DFT results

Compound; Symmetry; Case; Method; Result; measured
Ga₂AlP₃; I4̄m2, tetragonal; -; LDA; direction-averaged hole mass m_h (harmonic mean) 0.246 m0; -
ScTeCl; C2/m; -; HSE06; calculated direct gap E_g^dir 1.82 eV; -
ScHfOs₂; Fm3̄m, cubic; -; r2SCAN; "theoretical density 15.02 g/cm3; atomisation energy per atom 7.27 eV per atom; N(E_F) 0.58 per eV per atom"; -
TaIr₃B; Pm3̄m, cubic; -; r2SCAN; "theoretical density 18.41 g/cm3; atomisation energy per atom 7.22 eV per atom; N(E_F) 0.84 per eV per atom"; -
cubic TaC; -; +1% biaxial strain parallel to (001), zero out-of-plane strain; PBEsol; bulk resistivity at room temperature 17 uOhm cm; unstrained TaC (NaCl type, Fm-3m): resistivity 30 μΩ cm
LaNd3Ge2S2; I4/mmm; -; r2SCAN+rVV10; "theoretical density 6.17 g/cm3; N(E_F) 0.185 per eV per atom"; -
ScTiCr₂B₆; Amm2, orthorhombic; spin polarisation off; r2SCAN; B_0 257 GPa; -
1T-PtSe2; P-3m1; -; r2SCAN+D4; "energy of exfoliation 19.6 meV Å⁻²; IP of the freestanding monolayer 5.94 eV; net magnetic moment per unit area of a freestanding monolayer 0 μB per nm²; calculated difference between the minimum direct gap and the fundamental band gap of the freestanding monolayer 0.23 eV; calculated band gap increase from bulk to freestanding monolayer 1.58 eV"; -
ScNi₃Ru₃P₄; Pm, monoclinic; -; PBEsol; "theoretical density 7.74 g/cm3; N(E_F) 0.59 per eV per atom"; -
YNiIn2; Cmcm; -; r2SCAN; magnetization M 0.0 Bohr magnetons per atom; -
SiO₂; P4₂/mnm, tetragonal; lattice parameters set to GeO₂ values; HSEsol; calculated band gap 4.1 eV; unstrained SiO2 (phase not stated): band gap 9.0 eV (300 K)
CaScSi; I4/mmm, tetragonal; -; r2SCAN; volume per atom 24 Å^3/atom; -
B2 MgY; Pm3̄m, cubic; -; PBEsol; calculated band gap 0.0 eV; -
NiRhAl2; P4/mmm; -; PBEsol; "basal-plane ρλ 6.811 10⁻¹⁶ Ω m²; out-of-plane (c-axis) ρλ product 16.69 10⁻¹⁶ Ω m²"; -
WMoSe4; Pmma; sheet, 2 layers; MACE-MPA-0+D3(BJ) (machine-learned potential); cleaving energy 0.5 J/m²; -
Si₂GeC; P4̄m2, tetragonal; -; GFN1-xTB (tight binding); volume per atom 16 Å^3/atom; -